Simulation summary

crystal  symmetry  method  states at the Fermi level [per eV per atom]
SrGaZr2N4  Cmcm  r2SCAN meta-GGA  0.19